Cs2Ag2Se3 (C2/c) by r²SCAN+rVV10 => average Bader charge of Cs 0.78 e, average Bader charge of Ag 0.19 e, average Bader charge of Se -0.65 e
RbKZnSn (P2₁/m, No. 11) by DFT (r2SCAN) => average Bader charge of Rb 0.71 e, average Bader charge of K 0.73 e, average Bader charge of Zn -0.26 e, average Bader charge of Sn -1.18 e
LaScSi3 (Cmcm) by DFT (r2SCAN) => average Bader charge of La 1.34 e, average Bader charge of Sc 1.49 e, average Bader charge of Si -0.94 e
TaNi₁₂Ge₃ (P4/mmm, No. 123) by DFT (r2SCAN) => average Bader charge of Ta 1.37 e, average Bader charge of Ni -0.16 e, average Bader charge of Ge 0.19 e
Ba₆P₂NF₃ (C2/m, No. 12) by r²SCAN+rVV10 => average Bader charge of Ba 1.38 e, average Bader charge of P -1.88 e, average Bader charge of N -1.84 e, average Bader charge of F -0.90 e
Y3Ru2 (I4/mmm) by r²SCAN+rVV10 => average Bader charge of Y 1.33 e, average Bader charge of Ru -1.99 e
FePd₂Au₂ (I4/mmm, No. 139) by DFT (r2SCAN) => average Bader charge of Fe 0.77 e, average Bader charge of Pd -0.30 e, average Bader charge of Au -0.08 e
Fe₃O(TeO₃)₃Cl (P2₁/c, No. 14) by r²SCAN+U => average Bader charge of Fe 1.97 e, average Bader charge of Te 2.40 e, average Bader charge of Cl -0.67 e, average Bader charge of O -1.24 e